Simulation summary

1. α-strontium carbodiimide: r2SCAN meta-GGA EFG tensor eigenvalue V_zz for Sr -2.99 ×10²¹ V/m², EFG asymmetry parameter η at the Sr site 0.99, Sr NQCC (absolute value) 22.0 MHz, max. NQR freq. (Sr) 3.36 MHz, EFG tensor eigenvalue V_zz for C -4.14 ×10²¹ V/m², EFG asymmetry parameter η at the C site 0.00
2. KCd(NO2)3 (space group R3), holes: r2SCAN + SOC (S²σ/τ)_max at T = 300 K 26 ×10¹⁰ W/(m K² s), (S²σ/τ)_max at T = 600 K 45 ×10¹⁰ W/(m K² s), (S²σ/τ)_max at T = 900 K 58 ×10¹⁰ W/(m K² s)
3. silicon(IV) oxide (space group #182), -2.4% strain applied along the [11-20] axis: HSE06+BSE binding energy of the first direct exciton 1.375 eV, reflectivity R(λ = 589 nm) 4.472 %, refractive index n (λ = 589 nm) 1.536; vs experimental value: unstrained SiO2 (quartz, P3121): refractive index = 1.5442 (at 589 nm, 293 K); unstrained SiO2 (α-quartz, P3121): exciton binding energy = 0.6 eV (single crystal, approximate, absorption edge minus first exciton peak)
4. (NH4)2AlB5O10·4H2O (space group #20): r2SCAN meta-GGA hull distance 11 meV per atom, E_coh per atom 4.77 eV per atom, calculated density 1.72 g/cm3